First-principles data

Compound, Symmetry, System, Functional, ⟨dNN⟩ [Å], Average distance from the Au site to its 12 nearest neighbors [Å]
Co3Au3Sn2, "Pm, no. 6", in the Co3Cu3Sn2 lattice, PBEsol, 2.518, 2.649